La₂SnGe₂ (P4/mbm)
functional: DFT (r2SCAN)
conventional cell volume: 266.4 Å³
number of atoms in the cell: 10

FePtMn₆ (P6̄m2)
functional: PET-OMat-S (machine-learned potential)
conventional cell volume (8 atoms): 91.75 Å³

In₃Ga₂Al₂P₇ (R3m)
functional: GFN1-xTB (tight binding)
conventional cell volume (hexagonal axes): 987.6 Å³
number of formula units Z: 3

AlGaTe₃ (Pmm2)
functional: DFT (r2SCAN)
conventional cell volume: 325.5 Å³
number of atoms in the cell: 10

sphalerite ZnSe
functional: PET-MAD-S 1.6 (machine-learned potential)
conventional cell volume: 181.9 Å³
number of atoms in the cell: 8

LiMg (P6̄m2)
functional: vdW-DF
conventional cell volume: 42.97 Å³
number of formula units Z: 1

Ni₄CuSn₂Sb (I4/mmm)
functional: DFT (PBEsol)
conventional cell volume (16 atoms): 258.0 Å³

ZrMoMn (Imma)
functional: DFT (r2SCAN)
conventional cell volume (Z = 4): 203.5 Å³
volume per atom: 16.96 Å³

Pb₂Si (Imma)
functional: DFT (r2SCAN)
conventional cell volume: 392.5 Å³
number of formula units Z: 4

CsPbI₃ (I4/mcm)
functional: DFT (PBE)
conventional cell volume: 1016 Å³
number of atoms in the cell: 20
volume per atom: 50.81 Å³

Pt₂Cd₂In (P4/mbm)
functional: DFT (r2SCAN)
conventional cell volume: 192.5 Å³
number of formula units Z: 2
volume per atom: 19.25 Å³

Na₂HgBr₂I₂ (P1)
functional: PET-OMat-S (machine-learned potential)
conventional cell volume: 299.4 Å³
number of atoms in the cell: 7

PdNi5 (C2/m)
functional: DFT (PBEsol)
conventional cell volume (12 atoms): 134.1 Å³

PtFe₁₅ (Pm3̄m)
functional: DFT (PBEsol)
conventional cell volume: 181.1 Å³
number of formula units Z: 1

BaNb₂As₂ (I4/mmm)
functional: DFT (r2SCAN)
conventional cell volume (Z = 2): 236.5 Å³
volume per atom: 23.65 Å³

Hf₃PdCoNiAl₃ (P6̄)
functional: DFT (r2SCAN)
conventional cell volume: 142.9 Å³
number of formula units Z: 1
volume per atom: 15.87 Å³